DFT results

DFT (PBEsol) predicts that MgPtSn in F-43m, no. 216 has a cell volume V of 247.6 Å³ and a number of formula units Z of 4.
r2SCAN+rVV10 predicts that TlNbOBr4 in C2, no. 5 has a cell volume V (Z = 2) of 378.4 Å³.
DFT (PBEsol) predicts that SrMg2H6 in P-31m has a cell volume V of 115.2 Å³ and a number of atoms in the cell of 9.
SevenNet-l3i5 (machine-learned potential) predicts that LaPb2TaO6 in Pmm2 has a cell volume V of 180.9 Å³ and a number of atoms in the cell of 10.
DFT (r2SCAN) predicts that ScAcO3 in Imma has a cell volume V (Z = 4) of 277.4 Å³ and a volume per atom of 13.87 Å³.
PBE+D3(BJ) predicts that CuSe in F-43m, no. 216 has a cell volume V of 158.7 Å³ and a number of atoms in the cell of 8.
MS-PBEl gives Sc2O in P6_3mc, no. 186 a cell volume V of 95.67 Å³ and a number of atoms in the cell of 6.
DFT (r2SCAN) gives LaIr3B2 in P6/mmm, no. 191 (remark: doubtful) a cell volume V (Z = 1) of 83.61 Å³.
r2SCANh gives CaSnSe2 in I41/amd a cell volume V (16 atoms) of 430.6 Å³ and a volume per atom of 26.91 Å³.
DFT (PBEsol) predicts that Ir4In3Sn3 in P2/m, no. 10 has a cell volume V of 193.0 Å³, a number of atoms in the cell of 10 and a volume per atom of 19.30 Å³.
EAM (force field) gives ZrTi2Pd5 in P4mm, no. 99 (remark: doubtful: it relaxed to a cell whose proportions differ from the given one's by over 8%) a cell volume V of 136.1 Å³ and a number of atoms in the cell of 8.
PBE+D3(BJ) gives In3GaSe2S2 in P3m1, no. 156 a cell volume V of 210.6 Å³, a number of formula units Z of 1 and a volume per atom of 26.32 Å³.
PET-OMat-S (machine-learned potential) predicts that MnFe2Co in Cmmm, no. 65 has a cell volume V (8 atoms) of 90.25 Å³.
DFT (r2SCAN) gives Ga6AlN2P5 in Cm a cell volume V (28 atoms) of 485.2 Å³ and a volume per atom of 17.33 Å³.
DFT (PBEsol) predicts that Fe3Mn2PdNi6 in Pmm2, no. 25 (remark: doubtful) has a cell volume V of 133.4 Å³ and a number of formula units Z of 1.
DFT (PBEsol) predicts that KNaBi2Hf4O12 in Pmm2 has a cell volume V of 277.0 Å³, a number of atoms in the cell of 20 and a volume per atom of 13.85 Å³.